First-principles data

crystal & space group & method & remark & result \\
\hline
MoReS4 & P-6m2 & PBE+D3(BJ) & - & cell volume (Z = 1) 102.1 Å³; volume per atom 17.02 Å³ \\
W2Nb2Si3Ge & Pmm2 & DFT-PBEsol & - & cell volume 122.5 Å³; number of formula units Z 1 \\
trigonal ordered AlP$_{0.5}$As$_{0.5}$ & P3m1 & DFT-r2SCAN & - & unit cell volume 86.96 Å³; number of atoms in the cell 4; volume per atom 21.74 Å³ \\
CrCo3P2 & P21/m & DFT-r2SCAN & - & unit-cell volume 132.8 Å³; number of formula units Z 2 \\
cubic HfTiRhIr & F-43m & DFT-r2SCAN & - & volume of the conventional unit cell (16 atoms) 258.1 Å³ \\
Pt2Sn3 & P21/m & DFT-r2SCAN & - & cell volume V 228.5 Å³; number of atoms in the cell 10 \\
rhombohedral HgIn$_4$Bi$_4$Se & R3m & DFT-PBEsol & - & unit-cell volume (hexagonal axes) 1086 Å³; number of atoms in the cell 30 \\
cubic LiCuBi & F-43m & vdW-DF-cx & - & volume of the conventional unit cell 252.0 Å³; number of atoms in the cell 12 \\
orthorhombic SnGeO$_4$ & Cmmm & PET-OMat-S+D3(BJ) (machine-learned potential) & - & conventional cell volume 131.8 Å³; number of formula units Z 2 \\
SrCa3Se4 & Pm-3m & r²SCAN+rVV10 & - & unit-cell volume 216.6 Å³; number of atoms in the cell 8; volume per atom 27.07 Å³ \\
rhombohedral ScInGa$_2$O$_6$ & R3 & DFT-PBEsol & - & unit-cell volume (hexagonal axes, Z = 3) 325.4 Å³ \\
Ti5SiSb2 & I4/mcm & DFT-PBEsol & - & conventional cell volume (Z = 4) 538.6 Å³; volume per atom 16.83 Å³ \\
orthorhombic Ag$_4$CuIn & Amm2 & DFT-PBEsol & - & unit cell volume (Z = 2) 199.5 Å³ \\
orthorhombic ZrPtSi$_2$ & Pmc2$_1$ & PET-OMat-S (machine-learned potential) & doubtful: it relaxed to a cell whose proportions differ from the given one's by over 8% & conventional cell volume 135.0 Å³; number of atoms in the cell 8; volume per atom 16.87 Å³ \\
Hg3ZnSeTe3 & Pmm2 & DFT-HSE06 & - & unit cell volume 257.1 Å³; number of formula units Z 1 \\
CaGeO$_3$ perovskite & Pnma & rev-vdW-DF2 & - & cell volume 211.0 Å³; number of formula units Z 4 \\